DFT results

Compound  Space group  System  Method  Remark  Result
MgHgSe2  P3m1  Se-on-Hg antisite, in the growth that favours it most  r2SCAN+rVV10 with HSE06 band edges  further charges may be stable  ΔEf(q = +2) with the Fermi energy at the VBM 0.78 eV; ΔEf(q = +1) with the Fermi energy at the VBM 1.07 eV; ΔEf(q = 0) with the Fermi energy at the VBM 1.55 eV
Ti3Zn2N  P4132  -  r²SCAN  -  intraband plasma frequency 2.17 eV; r.m.s. Fermi speed 1.70 ×10⁵ m/s; electrical resistivity times electron MFP 22.5 ×10⁻¹⁶ Ω m²; transport spin polarization 51 %
Ba3Te2O9  P63/mmc  at 600 K  r²SCAN  -  lattice heat conductivity 1.2 W m⁻¹ K⁻¹; phonon thermal conductivity of the isotopically pure crystal 1.2 W m⁻¹ K⁻¹; lattice thermal conductivity κL for 100 nm grains 1.1 W m⁻¹ K⁻¹; lattice contribution to the thermal diffusivity 0.49 mm²/s; volumetric heat capacity at constant volume 2.52 MJ/(m³ K); heat-capacity-weighted anharmonic phonon linewidth as a percentage of frequency 6.2
Rb4RuO4  C2/m  +3.38% shear strain between [100] and [010]  r2SCAN+D3(BJ)-ATM  -  largest atomic spin magnetic moment 1.125 Bohr magnetons; total energy per atom referenced to zero strain 0.650 meV per atom; shear stress τ 0.291 GPa